We ran BEEF-vdW on a neutral Pd vacancy (site 2 of 3) in Pd₃Al (P4/mbm, no. 127) (32 atoms/cell) and found that its D(E) averaged from about 0.4 eV below to about 0.4 eV above EF is 0.547 states/eV per atom.
When W₂Co₅Ir₅ (Pmmm, no. 47) (m/n superlattice, m = 1, n = 1) is calculated with DFT-PBEsol, the D(E) averaged from about 0.4 eV below to about 0.4 eV above EF is 1.037 states/eV per atom, the spin polarization P close to the Fermi level is -0.45 % and the largest single-site spin moment (m_max) is 0.425 Bohr magnetons.
We ran DFT-PBEsol on Pd₃Ag₂Hg₂ (C2/c, no. 15) and found that its D(E) averaged from about 0.4 eV below to about 0.4 eV above EF is 0.339 states/eV per atom.
We ran hybrid DFT (HSE06) on HgGaAsTe (Cm, no. 8) and found that its D(E) averaged from about 0.4 eV below to about 0.4 eV above EF is 0.054 states/eV per atom.
We ran MS-B86bl on a neutral Ag vacancy (next to 6 Ag and 8 Sc) in Sc₃CoAg₂ (Cmmm, no. 65) (36 atoms/cell) and found that its D(E) averaged from about 0.4 eV below to about 0.4 eV above EF is 0.756 states/eV per atom.
We ran DFT (r2SCAN) on a Co-on-Ni substitution (site 1 of 2) in Ni₂CuAl (I-4m2, no. 119) (1-in-16 replacement) and found that its D(E) averaged from about 0.4 eV below to about 0.4 eV above EF is 0.651 states/eV per atom, its spin polarization P close to the Fermi level is -12.79 %, its net spin magnetic moment per cell is 2.62 Bohr magnetons and its largest single-site spin moment (m_max) is 1.657 Bohr magnetons.
We ran DFT (r2SCAN) on RuCu₃Zn₄ (P4/mmm, no. 123) and found that its D(E) averaged from about 0.4 eV below to about 0.4 eV above EF is 0.349 states/eV per atom.
When V₂Mn₂FeAl (Cmcm, no. 63) is calculated with DFT (r2SCAN) (remark: doubtful), the D(E) averaged from about 0.4 eV below to about 0.4 eV above EF is 0.830 states/eV per atom, the spin polarization P close to the Fermi level is 16.58 % and the largest single-site spin moment (m_max) is 1.837 Bohr magnetons.